First-principles data

Calculations on the HfTiCu (001) surface (space group P4/nmm) with r2SCAN (remark: on the Ti side of (001), next to Ti) yield an E_ads(dissociated H2O, adjacent fragments, r2SCAN) of -2.91 eV.